First-principles data

r2SCAN+U predicts that trigonal Cr1 Ho1 O6 Te1 (space group P-31c) (evaluated at temperature T = 600 K) has a cubic-to-harmonic force ratio in percent at classical thermal displacements of 19, a four-phonon percentage of the total scattering rate of heat-carrying phonons of 8 and a coherences' conductivity κC as a percentage of total lattice thermal conductivity of 7.